First-principles data

Ta₃SIBr₆ (P3m1)
functional: r2SCAN+rVV10
distance to the convex hull: 3 meV per atom
cohesive energy per atom: 4.52 eV atom⁻¹
density ρ: 6.91 g/cc
heat of formation with spin-orbit effects included: -1.021 eV atom⁻¹

Ag₂InGa₂ (P6₃/mmc)
functional: r²SCAN
4s-projected electron count per Ga site in the occupied bands: 1.3
DOS-weighted average of E − EF over occupied Ga 4s states: -6.03 eV
4p-projected electron count per Ga site in the occupied bands: 2.1
DOS-weighted average of E − EF over occupied Ga 4p states: -3.21 eV

Mg5BiSb2 (Immm)
functional: r2SCAN+rVV10
ωp: 2.97 eV
√⟨v_F²⟩: 6.31 ×10⁵ m/s
ρλ: 36.8 ×10⁻¹⁶ Ω m²
ħω_p,min: 2.62 eV
largest principal plasma frequency: 3.37 eV
ρλ product along the best axis: 27.0 ×10⁻¹⁶ Ω m²

Sc₂Mn₃Ru (C2/m)
functional: r²SCAN
C46: 11.9 GPa